We ran r²SCAN on L12 Pd3Au and found that its unit cell volume is 62.28 Å³, its number of formula units Z is 1 and its volume per atom is 15.57 Å³.
We ran r²SCAN on Ca2Ni2H3 [R-3m] and found that its unit cell volume (hexagonal axes, 21 atoms) is 251.4 Å³.
When Zn2Cd4S5Se [P1] is calculated with AM05, the unit cell volume (Z = 1) is 285.0 Å³.
When SrZrO3 [Imma] is calculated with GGA-PBEsol, the unit cell volume (20 atoms) is 275.1 Å³ and the volume per atom is 13.75 Å³.
We ran r2SCANh on pyrochlore sodium tantalum oxide and found that its unit cell volume (Z = 16) is 1118 Å³.
When PbHfO4 [P2/c] is calculated with r²SCAN, the unit cell volume is 180.0 Å³ and the number of atoms in the cell is 12.
When GaN (gallium(III) nitride) [P6_3/mmc] is calculated with PET-OMAD-S (machine-learned potential), the unit cell volume (4 atoms) is 38.55 Å³.
We ran MS2 on TiNbCSi [R3m] and found that its unit cell volume (hexagonal axes) is 161.8 Å³ and its number of atoms in the cell is 12.
We ran r²SCAN on HfZrTc [Cmcm] and found that its unit cell volume is 230.8 Å³ and its number of formula units Z is 4.
When YInSb2S8 [C2/m] is calculated with HSE06+D3(BJ), the unit cell volume is 537.1 Å³ and the number of atoms in the cell is 24.
We ran GGA-PBEsol on ScZr4Cd [Cmmm] and found that its unit cell volume (12 atoms) is 261.5 Å³.
When Hf3Zr2CN4 [Immm] is calculated with GGA-PBEsol, the unit cell volume (20 atoms) is 233.9 Å³.
When Cs2Zn2BeSe4 [Ibam] is calculated with r2SCAN+rVV10, the unit cell volume (36 atoms) is 958.3 Å³.
We ran LDA on Ca6HfSe8 [Fm-3m] and found that its unit cell volume (Z = 4) is 1523 Å³.
We ran r²SCAN on HfSiAs [P4/nmm] and found that its unit cell volume (Z = 2) is 105.7 Å³.
When Sb (antimony) [P4/mmm] is calculated with SevenNet-0 (machine-learned potential), the unit cell volume is 29.99 Å³, the number of atoms in the cell is 1 and the volume per atom is 29.99 Å³.